| crystal | space group | experiment | method | remark | formation energy per atom [eV atom⁻¹] |
|---|---|---|---|---|---|
| Zn₃MnS₄ | P4̄3m | - | r²SCAN | - | -1.00 |
| AuSc₇S₅ | Cmcm | - | r²SCAN | - | -1.79 |
| Cr₂Rh₂C | R3̄m | - | r²SCAN | - | -0.03 |
| CsRbSrS2O8 | R3m | - | GGA-PBEsol | - | -2.12 |
| TlInMnSnI6 | R3 | - | WC | doubtful: it includes the strain energy of another functional's geometry | -0.58 |
| Sr₆Bi₃I₂Br | C2/m | - | PET-OMat-S (machine-learned potential) | - | -1.30 |
| cubic Rb₂SnBr₆ | - | - | revPBE | - | -1.21 |
| Hg3Zn5S7Se | P3m1 | - | MS2 | doubtful: it includes the strain energy of another functional's geometry | -0.52 |
| NaLa₂Th₂Os | P3̄m1 | - | GGA-PBEsol | - | 0.07 |
| SrCr2(SeO3)4 | P2/m | - | r2SCAN+U | - | -1.64 |
| CuSnBiTe | R3m | - | HSE | - | -0.10 |
| CdPbP2 | I-42d | - | GGA-PBEsol | - | 0.11 |
| Cu₆AuZn₂ | C2/m | - | r²SCAN | - | -0.08 |
| C₂₀H₂₄N₄O₈ | P1̄ | - | r2SCAN+rVV10 | - | -0.38 |
| CmV(PO4)2 | C2 | - | r2SCAN+U | - | -2.89 |
| NiCl₂·6H₂O | C2/m | formation enthalpy -502.67 kcal/mol for NiCl2(H2O)6 (298.15 K) | r2SCAN+U+rVV10 | - | -1.10 |